Computed values

Formula & Space group & Functional & Result \\
\hline
Pb2Sb2O4BrCl & Amm2, no. 38 & r2SCAN & unit cell volume 391.9 Å³; number of formula units Z 2 \\
Ag3Co & R-3m, no. 166 & EAM (force field) & cell volume V (hexagonal axes, 12 atoms) 188.1 Å³; volume per atom 15.67 Å³ \\
La4Cu3FeO12 & R-3 & r2SCAN+U & unit cell volume (hexagonal axes) 700.2 Å³; number of formula units Z 3 \\
Bi4PtPd3Gd4 & P-43m, no. 215 & r2SCAN & unit cell volume 305.3 Å³; number of formula units Z 1 \\
Fe2ThGe2 & I4/mmm, no. 139 & r2SCAN & unit cell volume 176.4 Å³; number of formula units Z 2; volume per atom 17.64 Å³ \\
cubic ZrCoF6 & - & r2SCAN+rVV10 & volume of the conventional unit cell 517.7 Å³; number of atoms in the cell 32; volume per atom 16.18 Å³ \\
Ni4TiMg3 & P4/mmm, no. 123 & r2SCAN & cell volume V 110.1 Å³; number of formula units Z 1 \\
Bi3Nb4Zr4Sb & Amm2, no. 38 & PBEsol & volume of the conventional unit cell (Z = 2) 515.6 Å³ \\